First-principles data

r2SCAN+rVV10 gives the tetragonal ScZr$_{2}$Si$_{2}$(1 1 1) surface (P4/mbm) a work function φ of 4.09 eV.